Calculations on Mg3IrO6 (Ia-3) with r²SCAN yield a total magnetic moment per formula unit of 0.00 μB.
With r²SCAN, we obtain for CoFe4VO8 (C2/m) a total magnetic moment per formula unit of 4.05 μB.
Calculations on BeMgTe2 (I-42d) with PBE0 yield a total magnetic moment per formula unit of 0.00 μB.
Calculations on Ba2CoNiSb2 (P-6m2) with PBEsol (remark: another spin order may be lower) yield a total magnetic moment per formula unit of 1.49 μB.
With r2SCAN+rVV10, we obtain for Br4F2HfSc (P-1) a total magnetic moment per formula unit of 0.00 μB.
With r2SCAN+rVV10, we obtain for PbBi2S4 (R-3m) a total magnetic moment per formula unit of 0.00 μB.
With r²SCAN, we obtain for LiNRu8 (P3m1) a total magnetic moment per formula unit of 0.00 μB.
With r²SCAN, we obtain for MgScAlO4 (P21/m) a total magnetic moment per formula unit of 0.00 μB.
With r²SCAN, we obtain for ReZn (P63/mmc) a total magnetic moment per formula unit of 0.00 μB.
Calculations on 1T-platinum disulfide with r2SCAN+rVV10 yield a total magnetic moment per formula unit of 0.00 μB.
Calculations on Ca12HgPb3Sn4As6Se10 (P-3m1) with r2SCAN+rVV10 yield a total magnetic moment per formula unit of 0.00 μB.
With r²SCAN, we obtain for BiLa12Ni5 (Immm) a total magnetic moment per formula unit of 0.00 μB.
Calculations on CaVC (C2/m) with r²SCAN yield a total magnetic moment per formula unit of 0.00 μB.
With r²SCAN, we obtain for EuMg2Pd (Cmcm) a total magnetic moment per formula unit of 0.00 μB.
Calculations on IrMnSn (F-43m) with vdW-DF3-opt2 (remark: in its own antiferromagnetic order) yield a total magnetic moment per formula unit of 0.00 μB.
Calculations on O3TiV (R3c) with r²SCAN (remark: not the ground state) yield a total magnetic moment per formula unit of 3.0 μB.
Calculations on RbAlSiTe4 (I222) with r²SCAN yield a total magnetic moment per formula unit of 0.00 μB.
Calculations on ClF3Ti (Pm-3m) with r²SCAN (remark: doubtful: the run may have ended in a false, metastable or unconverged electronic or spin state) yield a total magnetic moment per formula unit of 0.48 μB.
Calculations on lutetium orthovanadate (C2/m) with HSE06 yield a total magnetic moment per formula unit of 0.00 μB.
With r²SCAN, we obtain for S8TlV5 (Cm) a total magnetic moment per formula unit of 2.00 μB.
Calculations on MnVTe3 (P21/m) with r²SCAN yield a total magnetic moment per formula unit of 6.0 μB.
With r2SCAN+rVV10, we obtain for NaCl-type thallium iodide a total magnetic moment per formula unit of 0.00 μB.
Calculations on Sc3Sb (Cmcm) with r2SCAN+rVV10 (remark: the magnetic order is undecided) yield a total magnetic moment per formula unit of 0.99 μB.
Calculations on AlPu3 (P4mm) with HSE06 yield a total magnetic moment per formula unit of 0.00 μB.
Calculations on MnFeZnN (R3m) with r²SCAN yield a total magnetic moment per formula unit of 0.00 μB.
Calculations on Fe4P12Pa (Im-3) with r²SCAN yield a total magnetic moment per formula unit of 1.00 μB.
Calculations on AuCMn2 (C2/m) with r²SCAN (remark: another spin order may be lower) yield a total magnetic moment per formula unit of 5.66 μB.
With r²SCAN, we obtain for CoMn2O6Ti (R3) a total magnetic moment per formula unit of 5.0 μB.
Calculations on CoNi6Pd (Fm-3m) with r²SCAN yield a total magnetic moment per formula unit of 6.62 μB.
With PBE, we obtain for ZrVCo6 (P63/mmc) (remark: another spin order may be lower) a total magnetic moment per formula unit of 4.55 μB.
With r2SCAN+rVV10, we obtain for CuIn2Sc (I4/mmm) a total magnetic moment per formula unit of 0.00 μB.
With PBEsol, we obtain for AlCo3Cu3 (Cm) (remark: another spin order may be lower) a total magnetic moment per formula unit of 4.82 μB.